Simulation summary

Q: What does PBE give for Pt₃IrSi₄ (Pm)?
A: The conventional cell volume (Z = 1) is 120.7 Å³.

Q: What does SevenNet-0 (machine-learned potential) give for L12 UIn₃?
A: The conventional cell volume is 100.4 Å³, the number of formula units Z is 1 and the volume per atom is 25.09 Å³.

Q: What does PET-OMat-S (machine-learned potential) give for PtPdSi₂ (Pmn2₁)?
A: The conventional cell volume (8 atoms) is 121.7 Å³.

Task: estimate the r2SCAN+U result for TlMnO₃ (R3̄).
Answer: conventional cell volume (hexagonal axes) 346.2 Å³ and number of atoms in the cell 30